{"formula": "WC-type VN", "sg": "P-6m2", "xc": "WC", "cell volume [Å³]": 16.93, "number of formula units Z": 1, "volume per atom [Å³]": 8.467}
{"formula": "LiIr", "sg": "P-6m2", "xc": "PBE", "volume of the conventional unit cell [Å³]": 27.04, "number of formula units Z": 1}
{"formula": "Na3TcO2N2", "sg": "Fmm2", "xc": "r²SCAN+rVV10", "cell volume V [Å³]": 502.4, "number of atoms in the cell": 32, "volume per atom [Å³]": 15.70}
{"formula": "YRu3Te3O18", "sg": "R32", "xc": "r2SCAN", "volume of the conventional unit cell (hexagonal axes) [Å³]": 1016, "number of formula units Z": 3, "volume per atom [Å³]": 13.55}
{"formula": "MgBeGe2P4", "sg": "I-4", "xc": "HSE06", "unit cell volume [Å³]": 314.6, "number of formula units Z": 2}
{"formula": "Sc2O3", "sg": "R-3c", "xc": "PBE", "unit cell volume (hexagonal axes, Z = 6) [Å³]": 358.7}
{"formula": "MoCu3", "sg": "P-1", "xc": "r2SCAN", "volume of the conventional unit cell (72 atoms) [Å³]": 907.2, "volume per atom [Å³]": 12.60}
{"formula": "NiPd", "sg": "P-3m1", "xc": "PBE", "volume of the unit cell (Z = 2) [Å³]": 53.53}